Calculated properties

r²SCAN run on SnIr₃Mg₂ [P3̄m1] finished: G-modulus = 101 GPa, Young's modulus (Y) = 256 GPa, negative ratio of transverse to axial strain = 0.27, ρ = 13.4 g/cm^3, bulk modulus −V(∂P/∂V) = 185 GPa, elastic anisotropy index Aᵁ = 0.20
r²SCAN run on NpRb₅O₆ [C2/m] finished: volume per atom = 20 Å^3/atom
r²SCAN run on ZnAl5S8 [F-43m] (remark: metallic, and in good metals electrons carry most of the heat) finished: B/G = 2.86, speed of longitudinal sound waves = 6.74 km/s, shear wave velocity = 3.29 km/s, average sound velocity = 3.70 km/s, Debye temperature θD = 420 K, minimum phonon thermal conductivity = 1.1 W/mK
r²SCAN+U run on Ag3MnF8 [C222] finished: enthalpy of formation = -1.8 eV per atom